Calculated properties

r²SCAN+DMFT at 600 K with a fixed double counting, paramagnetic, with an assumed rate for phonons gives Mn5Ga2Si (Cmcm) (double counting: fixed, bands: r2scan, kelvin: 600) a DMFT resistivity in the paramagnetic state at 600 K of 200 μΩ·cm and a S(600 K) from paramagnetic DMFT of -7 μV/K.